CaSbF5 (C2/c) by DFT-r2SCAN → electron density of states mass 5.3 m_e, effective density of conduction states at 300 K 3e+20 per cm³, distance to the next conduction band 1.15 eV, hole mass 1.2 m_e, hole density of states mass 1.9 m_e, effective density of valence states at 300 K 6.7e+19 per cm³
trigonal Cs2RbBi2Br9 (P321, trigonal) by r2SCAN+rVV10 → energy above hull 10 meV/atom, cohesive energy 2.88 eV/atom, density 4.70 g/cm³, formation energy with spin-orbit coupling -1.347 eV/atom